Computed values

* Tl<sub>2</sub>Cu(SeO<sub>3</sub>)<sub>2</sub> [#12]: r2SCAN+rVV10 shifted to the HSE06 gap photon energy at which the direct absorption coefficient reaches 1 μm⁻¹ 2.87 eV, theoretical absorption onset relative to the band gap 0.04 eV, photon energy at which the direct absorption coefficient reaches 10 μm⁻¹ 3.66 eV, α<sub>dir</sub>(589 nm) 0.00 per μm, photovoltaic efficiency limit of a 0.5 μm film from direct optical transitions 5.6 %
* Cu<sub>2</sub>Cd<sub>0.5</sub>Zn<sub>0.5</sub>GeTe<sub>4</sub> [#121], disordered solid solution: HSE06 theoretical E<sub>g</sub> 0.5 eV
* RaV<sub>2</sub>F<sub>6</sub> [#162]: HSE06 largest unsigned sphere-projected magnetic moment among vanadium sites 2.29 μ_B
* ZrCuAg [#187]: r²SCAN absorptive part of the interband relative permittivity at 3 eV 10, absorptive part of the interband relative permittivity at 5 eV 5.5
* C15 LaMg2 [Fd-3m]: r²SCAN free-carrier plasma energy without interband screening 3.41 eV, lowest bulk plasmon energy 4.43 eV, width of the transparent window on the high-energy side of the plasmon 0.00 eV, plasmonic quality factor −ε<sub>1</sub>/ε<sub>2</sub> at 633 nm 0.79, solar absorptance of an opaque sample 32 %, VLT (10 nm film) 31 %
* Ba<sub>3</sub>AlN<sub>3</sub> (100) surface [#14]: r²SCAN specific surface energy 0.3 J m⁻²
* CoMnTa<sub>2</sub>Te<sub>4</sub> [#31]: r2SCAN+rVV10 mass per unit volume 8.72 g cm⁻³, energy above the convex hull of competing phases 111 meV/atom, atomization energy per atom 4.72 eV atom⁻¹, Fermi-level density of states 0.31 per eV per atom
* MgPb2Sn2S5 [R3m]: revTPSS N(E) within ~0.2 eV of E<sub>F</sub> 0.020 states/eV per atom
* TlHgSbBr<sub>6</sub> [#149]: PET-OMAD-S (machine-learned potential) Voigt–Reuss–Hill shear modulus 4.47 GPa, isotropic Young's modulus in the Voigt–Reuss–Hill (VRH) scheme 12.30 GPa, elastic stiffness c11 28.64 GPa, elastic stiffness c12 17.86 GPa, elastic stiffness c13 12.69 GPa, elastic stiffness c33 16.45 GPa
* NbMo2S3Te2Se [Cm]: r2SCAN+D3(BJ) average volume per atom 21 Å^3/atom
* Ba2LaGaTe5 [P-1]: r2SCAN+rVV10 average volume per atom 37 Å^3/atom
* La<sub>6</sub>MoO<sub>12</sub> [#148], native Mo interstitial: HSE06 charge-state transition level (6+/5+) referenced to the VBM 1.62 eV, charge-state transition level (6+/5+) under the CBM 2.10 eV, charge-state transition level (5+/4+) referenced to the VBM 1.99 eV, charge-state transition level (5+/4+) under the CBM 1.74 eV, charge-state transition level (4+/3+) referenced to the VBM 2.39 eV, charge-state transition level (4+/3+) under the CBM 1.33 eV
* fcc Cu (100)/cubic MgSe (100): r2SCAN+rVV10 (remark: this method failed a lab check: work of separation) work of separation (WoS) 1.03 J m⁻²
* Ba<sub>2</sub>Pd<sub>6</sub>AlGe [#12]: r²SCAN average volume per atom 22 Å^3/atom
* Zr<sub>2</sub>TaGe<sub>2</sub> [#127]: r²SCAN 4d-projected electron count per Zr site in the occupied bands 3.2, centroid of the occupied Zr 4d PDOS (E<sub>F</sub> = 0) -2.12 eV, 5d-projected electron count per Ta site in the occupied bands 4.0, centroid of the occupied Ta 5d PDOS (E<sub>F</sub> = 0) -1.62 eV, 4s-projected electron count per Ge site in the occupied bands 1.3, centroid of the occupied Ge 4s PDOS (E<sub>F</sub> = 0) -9.35 eV
* ordered Mg<sub>0.5</sub>Zn<sub>0.5</sub>Te (100) surface [#122]: r2SCAN+rVV10 specific surface energy 0.6 J m⁻²
* BaMg<sub>2</sub>I<sub>6</sub> [#162]: r²SCAN net spin moment 0.0 μB per atom
* MnCr<sub>2</sub>Se<sub>4</sub> [#12]: r²SCAN main component V<sub>zz</sub> of the EFG tensor at Mn -1.42 ×10²¹ V/m², electric field gradient asymmetry η at the manganese nucleus 0.62, magnitude of the Mn quadrupole coupling constant 11.3 MHz, maximum manganese nuclear quadrupole resonance (NQR) frequency 3.19 MHz, main component V<sub>zz</sub> of the EFG tensor at Cr 0.83 ×10²¹ V/m², electric field gradient asymmetry η at the chromium nucleus 0.38
* Ga3Al2P2Sb3 [R3m]: PBEsol lowest zone-center optical phonon frequency (negative if imaginary) 34.66 cm^-1
* BeZn<sub>2</sub>Ge<sub>3</sub>As<sub>6</sub> [#5]: SevenNet-0 (machine-learned potential) average volume per atom 22 Å^3/atom
* LaRhO3 [Pnma], on the r2SCAN structure: LC-ωPBE theoretical smallest direct gap 7.71 eV [experimental value: band gap = 1.6 eV (perovskite, approximate value)]
* Li<sub>7</sub>TaO<sub>6</sub> [#146], Mn atom occupying a Li lattice site (site 1 of 3), 1 of 14 replaced: MS-PBEl theoretical largest energy gap near the Fermi level 1.867 eV, theoretical E<sub>gap</sub> (HOMO-LUMO) 0.000 eV
* Li<sub>6</sub>WO<sub>6</sub> [#148]: r²SCAN main component V<sub>zz</sub> of the EFG tensor at O -1.12 ×10²¹ V/m², electric field gradient asymmetry η at the oxygen nucleus 0.51, magnitude of the O quadrupole coupling constant 0.695 MHz, maximum oxygen nuclear quadrupole resonance (NQR) frequency 0.199 MHz
* TiMn<sub>6</sub>Al<sub>5</sub> [#71]: r²SCAN main component V<sub>zz</sub> of the EFG tensor at Ti 0.23 ×10²¹ V/m², electric field gradient asymmetry η at the titanium nucleus 0.24, magnitude of the Ti quadrupole coupling constant 1.37 MHz, maximum titanium nuclear quadrupole resonance (NQR) frequency 0.292 MHz
* amorphous Hf79Al21 oxynitride with 7% N: r2SCAN+rVV10 (remark: a learned potential made the glass; this method failed its lab check; its conductivities tend to be low) Allen–Feldman (AF) thermal conductivity at T = 300 K 0.838 W/(m·K), thermal diffusivity at 300 K 0.331 mm²/s
* Li<sub>2</sub>AgBrCl<sub>2</sub> [#36]: r²SCAN 4d-projected electron count per Ag site in the occupied bands 9.9, DOS-weighted average of E − E<sub>VBM</sub> over occupied Ag 4d states -1.58 eV, 4p-projected electron count per Br site in the occupied bands 5.7, DOS-weighted average of E − E<sub>VBM</sub> over occupied Br 4p states -1.90 eV, 3p-projected electron count per Cl site in the occupied bands 5.7, DOS-weighted average of E − E<sub>VBM</sub> over occupied Cl 3p states -2.59 eV
* VZrPt<sub>2</sub>S<sub>8</sub> [#156], at a pressure of 1 GPa: rev-vdW-DF2 N(E) within ~0.4 eV of E<sub>F</sub> 0.313 states/eV per atom, degree of spin polarisation around E<sub>F</sub> 58.30 %, largest local spin magnetic moment μ<sub>spin</sub> 1.213 μ_B
* B2 YZn: r²SCAN critical temperature T<sub>c</sub> (Coulomb pseudopotential μ* = 0.10) 2.2 K, critical temperature T<sub>c</sub> (Coulomb pseudopotential μ* = 0.16) 0.76 K
* RbNiVS<sub>3</sub> [#11]: r²SCAN ρ × λ (worst axis) 301 ×10⁻¹⁶ Ω m², degree of transport spin polarisation 13 %
* amorphous (SiO<sub>2</sub>)<sub>0.667</sub>(P<sub>2</sub>O<sub>5</sub>)<sub>0.173</sub>(B<sub>2</sub>O<sub>3</sub>)<sub>0.16</sub>: r2SCAN+rVV10 (remark: a learned potential made the glass; the cells have voids) minimum thermal conductivity κ<sub>min</sub> at 300 K from the Cahill model 0.98 W/(m·K), high-temperature k<sub>min</sub> from the Cahill model 1.1 W/(m·K), v<sub>L</sub> 5.36 km/s, shear sound velocity 3.08 km/s
* Pd<sub>2</sub>Au<sub>3</sub>In [#70], Ga atom occupying an In lattice site, 25% Ga substitution: HSE06 N(E) within ~0.4 eV of E<sub>F</sub> 0.273 states/eV per atom
* ordered ScZrSb<sub>0.5</sub>As<sub>0.5</sub> [#107]: r²SCAN E<sub>f</sub> -0.9 eV atom⁻¹